formula	space group	case	functional	remark	surface ionization potential (IP) [eV]	observed
zinc-blende Si0.5Ge0.5 (110)	-	7.9 Å film, hydrogen-capped	PBEsol	-	4.54	-
rucklidgeite (PbBi2Te4)	R-3m	sheet, 2 layers	r2SCAN+rVV10	-	5.26	-
Bi2Sb2S3Te3 (010)	Cm, monoclinic	6.2 Å film	PBEsol	doubtful: the cell's symmetry or starting geometry may have kept it from a lower structure	4.91	-
rock-salt PbSe	Fm-3m	(001) surface, 9.3 Å film	optB88-vdW	-	4.74	-
α-Al2O3 (0001)	-	4.3 Å film	LDA	-	5.98	-
Ga2BaTe4 (100)	P4/nbm, tetragonal	-	r2SCAN+rVV10	-	5.56	-
SnO	Pnma	sheet, 4 layers	optB88-vdW	-	5.04	SnO (P4/nmm): surface ionisation energy 4.65 eV (film, p-type, measured in air, photoelectron spectroscopy in air)
FeCeSi (100)	P4/nmm, tetragonal	4.0 Å film	PBEsol	-	3.27	-